compound, space group, case, theory, remark, result
niobium tin selenide (NbSnSe₄), -, "free-standing 2D crystal, +2% biaxial strain in its plane", r2SCAN+SOC, -, density of electronic states g(E) within roughly 0.2 eV on either side of the Fermi level 0.476 states/eV per atom
ordered Mg₀.₂Cd₀.₈Te, I-4m2, -, hybrid DFT (HSE06), -, volume 35.0 Å^3/atom
diamond cubic Si, Fd-3m, C on Si's site next to Sn on Si's site, DFT (r2SCAN), -, pairing energy (positive means attraction) for (C_Si–Sn_Si)× formed from C_Si× + Sn_Si× 0.33 eV
zirconium boride (Zr₃B₂), P4/mbm, -, DFT (PBEsol), -, volume 14.7 Å^3/atom
amorphous Ge₁₉Sb₁₃Se₅₉Si₉, -, -, a learned potential, -, mass per unit volume 4.343 g cm⁻³; atomic density 33.213 atoms/nm³; average number of nearest neighbors per atom 2.754
Pb3CdSn2S6, P-1, "neutral S vacancy (next to 4 Pb and 2 Sn), 36-atom cell", WC, -, computed energy gap between occupied and unoccupied states 0.176 eV
intermetallic SrCo₂Pb₂, I4/mmm, on the lattice of SrCo2Sn2, DFT (r2SCAN), -, computed band-gap energy 0.00 eV
barium silver iridium fluoride (BaAg₂IrF₈), P2/m, -, DFT (PBEsol), -, computed band-gap energy 0.00 eV
YZnAsO, P4/nmm, Y monovacancy, r2SCAN with HSE06 band edges, -, charge-state transition level (0/-1) referenced to the VBM 0.01 eV; charge-state transition level (0/-1) under the CBM 1.79 eV; charge-state transition level (-1/-2) referenced to the VBM 0.03 eV; charge-state transition level (-1/-2) under the CBM 1.76 eV; charge-state transition level (-2/-3) referenced to the VBM 0.08 eV; charge-state transition level (-2/-3) under the CBM 1.72 eV
cesium thallium manganese bromide (CsTl₂MnBr₅), I4/mcm, -, r2SCAN+U+rVV10, -, Vzz at the Cs nucleus -1.51 ×10²¹ V/m²; asymmetry parameter of the electric field gradient at Cs 0.00; Cs quadrupolar coupling magnitude 0.125 MHz; position of the highest-frequency peak in the cesium NQR spectrum 0.027 MHz; Vzz at the Tl nucleus -8.02 ×10²¹ V/m²; asymmetry parameter of the electric field gradient at Tl 0.34
intermetallic Zr₃TaFe₈, R3m, -, DFT (r2SCAN), -, computed band-gap energy 0.00 eV
magnesium zirconium oxide (Mg₃Zr₂O₇), Cmcm, -, DFT (r2SCAN), -, E_f -3.18 eV per atom
sodium calcium neptunium oxide (Na₂CaNpO₄), P2/m, -, r2SCAN+U, -, magnitude of ms(Np) with SOC 2.44 Bohr magnetons; total spin magnetization with SOC 2.87 μB per formula unit
ordered Hg₀.₇₅Zn₀.₂₅S, -, "(010) surface slab, about 8 Å thick (on the ordered crystal's own axes), with Se for the outermost S", DFT (r2SCAN), -, computed minimum direct band gap 1.240 eV
intermetallic Y₂InSn₃, Cmmm, -, DFT (r2SCAN), -, "hyperbolic window width 0.00 eV; mean ε2 over 800–2500 nm (interband only, no Drude term) 44"
Cs3Au2Br, Immm, -, DFT (PBEsol), -, bulk modulus 11 GPa
iridium platinum silicide (IrPtSi), F-43m, "(1 1 0) facet, 6.0 Å film", HISS+SOC, -, work function 5.29 eV
ordered Na₁.₅Li₀.₅SrO₂, Cm, -, DFT (PBEsol), -, ε(0) 12.6
lanthanum yttrium telluride (La₃YTe₆), R-3, -, r2SCAN+rVV10, -, electron occupation of the 5d subshell per lanthanum atom 1.8; electron occupation of the 4f subshell per lanthanum atom 0.2; barycentre of the filled part of the La 4f band referenced to the valence band edge Ev -1.12 eV; electron occupation of the 4d subshell per yttrium atom 1.9; electron occupation of the 5s subshell per tellurium atom 1.7; barycentre of the filled part of the Te 5s band referenced to the valence band edge Ev -10.19 eV
Cd₅ZnSSe₅, R3, +1% biaxial strain in the (0001) plane, hybrid DFT (HSE06), -, computed band-gap energy 1.74 eV
NiGeTe, P2₁/c, -, DFT (r2SCAN), -, mean Bader effective charge QB of Ni -0.13 e; mean Bader effective charge QB of Ge 0.29 e; mean Bader effective charge QB of Te -0.16 e
indium tin sulfide (In₄SnS₈), R3m, free holes, HSE06+SOC, -, Seebeck coefficient α for a doping density of 1e+18/cm³ at 300 K 744 μV/K; Seebeck coefficient α for a doping density of 1e+19/cm³ at 300 K 546 μV/K; Seebeck coefficient α for a doping density of 1e+20/cm³ at 300 K 347 μV/K; Seebeck coefficient α for a doping density of 1e+21/cm³ at 300 K 147 μV/K
amorphous Si79N14H7 at 2.344 g/cm³, -, -, r2SCAN+rVV10, a learned potential made the glass, calculated pressure -0.4 GPa
CsHO, Cmc2₁, "+3% biaxial strain in the (001) plane, other dimensions held", r2SCAN+D3(BJ), -, min. optical phonon freq. at Γ (imag. as negative) 47.25 cm-1; average ε∞ 2.711; n∞ (orientational average) 1.647
CuFeAsO₆, C2/c, at 600 K, r2SCAN+U, -, κL along a in a single 100 nm grain 5.3 W m⁻¹ K⁻¹; lattice thermal conductivity κL of an individual 100 nm crystallite along the b axis 5.1 W m⁻¹ K⁻¹; lattice thermal conductivity κL of an individual 100 nm crystallite along the c axis 2.8 W m⁻¹ K⁻¹
Mg2GaSbN4, Pmn21, Mg vacancy, r2SCAN with HSE06 band edges, further charges may be stable, charge-state transition level (-1/-2) referenced to the VBM 1.92 eV; charge-state transition level (-1/-2) under the CBM 0.72 eV
intermetallic SrRu₄Bi₁₂, Im-3, -, r2SCAN+rVV10, -, asymmetry parameter of the electric field gradient at Bi 0.28; Bi quadrupolar coupling magnitude 457 MHz; position of the highest-frequency peak in the bismuth NQR spectrum 75.7 MHz
NaScCr2O8·2H2O, C2/c, -, hybrid DFT (HSE06), -, computed band-gap energy 4.20 eV
titanium tin carbide (TiSn₃C₄), P3m1, -, DFT (PBEsol), -, min. optical phonon freq. at Γ (imag. as negative) 70.75 cm-1; average ε∞ 11.01; n∞ (orientational average) 3.318
samarium aluminum germanide (Sm₂AlGe₃), Pnma, -, DFT (r2SCAN), -, theoretical density 6.85 g cm⁻³
nickel iron fluoride (Ni₂FeF₇), P-1, -, r2SCAN+U, -, theoretical density 4.48 g cm⁻³; decomposition energy ΔEd (compound minus competing phases) 27 meV atom⁻¹
K2Ca(CO3)2, R-3m, at 300 K, DFT (r2SCAN), -, third-order anharmonic force in classically sampled thermal configurations as a percent of the harmonic force 14